* ZnInGaO4 [R3m], In vacancy: r2SCAN with HSE06 band edges unpaired electrons (charge +3) 0.00, unpaired electrons (charge +2) 1, unpaired electrons (charge +1) 2, unpaired electrons (charge -1) 0.00, unpaired electrons (charge -2) 1, unpaired electrons (charge -3) 0.00
* BaBiBS4 [C2/m], Cr on Bi's site: r2SCAN with HSE06 band edges unpaired electrons (charge +3) 2, unpaired electrons (charge +2) 3, unpaired electrons (charge 0) 3, unpaired electrons (charge -1) 4
* monoclinic SnPt2S6 [C2/m, no. 12], aluminum on the tin site (Al_Sn): r2SCAN+rVV10 with HSE06 band edges (remark: further charges may be stable) unpaired electrons (charge 0) 1, unpaired electrons (charge -1) 0.00
* heidornite (Na2Ca3B5O18S2H2Cl), lithium on the calcium site (Li_Ca), 4e site (0, 0.39, 0.25): r2SCAN with HSE06 band edges (remark: further charges may be stable) unpaired electrons (charge 0) 1, unpaired electrons (charge -1) 0.00
* tetragonal B2CS [I-42d, no. 122], carbon vacancy (V_C): r2SCAN with HSE06 band edges (remark: further charges may be stable) unpaired electrons (charge +2) 0.00, unpaired electrons (charge 0) 0.00, unpaired electrons (charge -1) 1, unpaired electrons (charge -2) 0.00
* 2H-WSe2 [P63/mmc], Mn on W's site: r2SCAN+rVV10 with HSE06 band edges unpaired electrons (charge +1) 0.00, unpaired electrons (charge 0) 1, unpaired electrons (charge -1) 2, unpaired electrons (charge -2) 3
* triclinic MoNb2O8 [P1, no. 1], tungsten on the niobium site (W_Nb), 1a position with (x, y, z) = (0, 0, 0): r2SCAN with HSE06 band edges (remark: further charges may be stable) unpaired electrons (charge +1) 0.00, unpaired electrons (charge 0) 1
* orthorhombic Al2O3 [Pbcn, no. 60], carbon on the oxygen site (C_O), 8d site (0.15, 0.39, 0.4): r2SCAN with HSE06 band edges unpaired electrons (charge +4) 0.00, unpaired electrons (charge +2) 0.00, unpaired electrons (charge +1) 1, unpaired electrons (charge -1) 1, unpaired electrons (charge -2) 0.00
* monoclinic InZnAgSe3 [Cm, no. 8], silver on the zinc site (Ag_Zn): r2SCAN+rVV10 with HSE06 band edges unpaired electrons (charge 0) 1, unpaired electrons (charge -1) 0.00
* Al2CS [P-4m2], Al vacancy: r2SCAN with HSE06 band edges (remark: further charges may be stable) unpaired electrons (charge +3) 0.00, unpaired electrons (charge +2) 1, unpaired electrons (charge +1) 0.00, unpaired electrons (charge -1) 2
* triclinic CuY3O6 [P-1, no. 2], zirconium on the yttrium site (Zr_Y), 1a position with (x, y, z) = (0, 0, 0): r2SCAN with HSE06 band edges (remark: further charges may be stable) unpaired electrons (charge +1) 0.00, unpaired electrons (charge 0) 1
* Bi2Ge3O9 [P63/m], Pb on Bi's site: r2SCAN with HSE06 band edges unpaired electrons (charge +1) 0.00, unpaired electrons (charge 0) 1, unpaired electrons (charge -1) 0.00